Calculated properties

BEEF-vdW predicts that intermetallic Ta<sub>6</sub>FeIr in Pm-3 has a volume of the conventional unit cell of 135.2 Å³ and a number of atoms in the cell of 8.

HSE06 hybrid DFT gives ScPt<sub>3</sub>Ge (scandium platinum germanide) in P4mm a cell volume V (Z = 1) of 90.29 Å³.

DFT-LDA gives intermetallic Cu<sub>5</sub>Al<sub>3</sub> in Cmmm a volume of the unit cell (16 atoms) of 191.4 Å³ and a volume per atom of 11.96 Å³.

PET-MAD-S 1.6 (machine-learned potential) gives BaMg<sub>2</sub>AgGe (barium magnesium silver germanide) in I4mm a unit cell volume (Z = 2) of 254.6 Å³ and a volume per atom of 25.46 Å³.

r2SCAN meta-GGA gives BeAl2O4 in Fd-3m a volume of the conventional unit cell (56 atoms) of 455.3 Å³ and a volume per atom of 8.130 Å³.

GGA-PBEsol predicts that CoNiAlSi<sub>2</sub> (cobalt nickel aluminum silicide) in Cm has a cell volume (10 atoms) of 122.6 Å³.

r2SCAN meta-GGA gives intermetallic Zr<sub>2</sub>Ni<sub>3</sub>Be<sub>14</sub> in R-3m a unit-cell volume (hexagonal axes, 57 atoms) of 564.3 Å³ and a volume per atom of 9.900 Å³.

r²SCAN+rVV10 gives B<sub>5</sub>C<sub>2</sub> in C2 a conventional cell volume (Z = 4) of 191.2 Å³.

r2SCAN meta-GGA predicts that intermetallic CaAgAl in Pnma has a unit cell volume of 265.0 Å³ and a number of atoms in the cell of 12.

r²SCAN+U gives Cr<sub>2</sub>ReO<sub>6</sub> (chromium rhenium oxide) in P4<sub>2</sub>/mnm a unit-cell volume of 184.9 Å³ and a number of atoms in the cell of 18.

r2SCAN meta-GGA predicts that Ta<sub>3</sub>CN<sub>2</sub> in R32 has a conventional cell volume (hexagonal axes) of 197.6 Å³ and a number of atoms in the cell of 18.

r2SCAN meta-GGA predicts that Cd<sub>3</sub>SnP<sub>2</sub>Se<sub>2</sub> in P-4m2 has a volume of the unit cell (8 atoms) of 216.7 Å³.

r²SCAN+rVV10 gives C5H9N3 in P21/c a cell volume (68 atoms) of 498.4 Å³ and a volume per atom of 7.330 Å³.

SG4 gives TiTaGe<sub>2</sub> (titanium tantalum germanide) in Pmmm a unit cell volume (Z = 1) of 63.90 Å³.

r²SCAN+SOC predicts that Hf3Ti2N5 in I4/mmm has a conventional cell volume of 217.5 Å³, a number of atoms in the cell of 20 and a volume per atom of 10.87 Å³.

r2SCAN meta-GGA predicts that In<sub>3</sub>HfO<sub>6</sub> (indium hafnium oxide) in R-3 has a unit cell volume (hexagonal axes) of 815.4 Å³, a number of atoms in the cell of 60 and a volume per atom of 13.59 Å³.